{"compound": "Zr₂NbAl", "space_group": "P4/mmm", "method": "r²SCAN", "Fermi-level DOS projected onto Zr 4d orbitals (per eV per Zr atom)": 0.93, "Fermi-level DOS projected onto Nb 4d orbitals (per eV per Nb atom)": 1.48, "Fermi-level DOS projected onto Al 3p orbitals (per eV per Al atom)": 0.58}
{"compound": "W2Ru7Co", "space_group": "P3m1", "method": "HSE06", "electronic density of states near the Fermi level (within about 0.2 eV) [states/eV per atom]": 0.609, "spin polarisation near the Fermi level [%]": -1.71, "largest on-site spin moment [μB]": 2.042}
{"compound": "Ba₂LuPO₆", "space_group": "Fm3̄m", "system": "-0.8% equibiaxial strain in (001)", "method": "HSE06", "remark": "without LO-TO splitting", "top zone-centre optical mode [cm⁻¹]": 792}
{"compound": "AgAu₈Ga₂", "space_group": "C2/m", "method": "r²SCAN", "reflectance at a wavelength of 450 nm [%]": 61, "reflectance at a wavelength of 550 nm [%]": 75, "reflectance at a wavelength of 633 nm [%]": 79, "reflectance at a wavelength of 650 nm [%]": 79}
{"compound": "ZrTaB₂", "space_group": "Amm2", "method": "r²SCAN", "reflectance at a wavelength of 450 nm [%]": 42, "reflectance at a wavelength of 550 nm [%]": 47, "reflectance at a wavelength of 633 nm [%]": 50, "reflectance at a wavelength of 650 nm [%]": 51}
{"compound": "KOsCl₆", "space_group": "C2/c", "method": "r²SCAN+rVV10", "net magnetic moment μ [Bohr magnetons per atom]": 0.00}
{"compound": "MnSi₂O₅", "space_group": "C2/c", "method": "r²SCAN+U", "ΔHf [eV per atom]": -2.79}
{"compound": "RbK₅I₆", "space_group": "C2/m", "method": "r²SCAN+rVV10", "average net Bader charge per Rb atom [e]": 0.81, "average net Bader charge per K atom [e]": 0.83, "average net Bader charge per I atom [e]": -0.83}
{"compound": "antifluorite lithium oxide", "system": "V_O, growth conditions most conducive to defect formation", "method": "r²SCAN with HSE06 band edges", "remark": "further charges may be stable", "energy of formation for net charge +2 with the electron chemical potential at the VBM [eV]": -4.55, "energy of formation for net charge +1 with the electron chemical potential at the VBM [eV]": -2.44, "energy of formation for net charge 0 with the electron chemical potential at the VBM [eV]": 1.35}
{"compound": "lithium aluminum telluride", "space_group": "I4̄2d", "system": "free carriers (electrons)", "method": "r²SCAN with spin–orbit coupling", "900 K Seebeck coefficient when doped to 1e+18 carriers per cubic centimeter [μV/K]": -669, "900 K Seebeck coefficient when doped to 1e+19 carriers per cubic centimeter [μV/K]": -472, "900 K Seebeck coefficient when doped to 1e+20 carriers per cubic centimeter [μV/K]": -285, "900 K Seebeck coefficient when doped to 1e+21 carriers per cubic centimeter [μV/K]": -137}
{"compound": "Zr₂NbIr", "space_group": "P4/mmm", "method": "r²SCAN", "elastic tensor component C11 [GPa]": 183, "elastic tensor component C12 [GPa]": 159, "elastic tensor component C13 [GPa]": 142, "elastic tensor component C33 [GPa]": 210, "elastic tensor component C44 [GPa]": 43.9, "elastic tensor component C66 [GPa]": 71.4}
{"compound": "gadolinium oxyorthosilicate", "space_group": "C2/c", "system": "temperature: 300", "measured": "Gd2SiO5 (monoclinic, P21/c): thermal conductivity 4.5 W/(m K) (single crystal, 303 K, undoped)", "method": "Boltzmann equation in the hybrid HSE06", "remark": "without scattering by spins", "orientation-averaged phonon thermal conductivity at room temperature calculated with the HSE06 hybrid functional [W/m·K]": 3.1, "min. principal κL (300 K, BTE, HSE06) [W/m·K]": 2.85, "ratio of κL along the most conductive direction to that along the least conductive at room temperature (Boltzmann transport, HSE06)": 1.13}
{"compound": "Y2CoZn3", "space_group": "Cm", "method": "r²SCAN", "nearest-neighbour Co–Zn distance [Å]": 2.51, "nearest-neighbour spacing d(Zn–Zn) [Å]": 2.52, "nearest-neighbour Y–Zn distance [Å]": 2.98, "nearest-neighbour Y–Co distance [Å]": 3.00}
{"compound": "MnSn(BO3)2", "space_group": "R-3", "system": "(01-12) surface, ending in half a plane of B2O2 over 2 O, from the bulk band edges", "method": "HSE06", "surface ionisation energy [eV]": 7.81}
{"compound": "CaC2", "space_group": "I4/mmm", "system": "holes", "method": "HSE06 with spin–orbit coupling", "900 K Seebeck coefficient when doped to 1e+18 carriers per cubic centimeter [μV/K]": 769, "900 K Seebeck coefficient when doped to 1e+19 carriers per cubic centimeter [μV/K]": 571, "900 K Seebeck coefficient when doped to 1e+20 carriers per cubic centimeter [μV/K]": 373, "900 K Seebeck coefficient when doped to 1e+21 carriers per cubic centimeter [μV/K]": 183}
{"compound": "P6̄m2 WC(112̄0) covered by P6₃/mcm Y₅Ge₃(0001)", "method": "r²SCAN+rVV10", "work of separation (WoS) [J m-2]": 3.08, "shortest interatomic distance across the interface [Å]": 2.33, "contact potential difference [eV]": -2.39}